Within r2SCAN meta-GGA, the Ba-Ir-In compound BaIr2In8 (C2/m) is found to have a worst-axis ρ0λ of 46.4 ×10⁻¹⁶ Ω m².
Within r2SCAN meta-GGA, Ba7Au4P (barium gold phosphide) (Cm) is found to have a worst-axis ρ0λ of 86.4 ×10⁻¹⁶ Ω m².
Within r²SCAN+rVV10, AuY6Te3S2 (C2/m) is found to have a worst-axis ρ0λ of 35.4 ×10⁻¹⁶ Ω m².
Pt8Zn2Sb (C2/m) was studied in r2SCAN meta-GGA, where its worst-axis ρ0λ equals 17.3 ×10⁻¹⁶ Ω m².